First-principles data

K2PtBr4 (P4/mmm), electrons; r2SCAN + spin-orbit coupling; Seebeck coefficient at 600 K (doping 1e+18 per cm³): -604 μV/K; Seebeck coefficient at 600 K (doping 1e+19 per cm³): -407 μV/K; Seebeck coefficient at 600 K (doping 1e+20 per cm³): -218 μV/K; Seebeck coefficient at 600 K (doping 1e+21 per cm³): -68 μV/K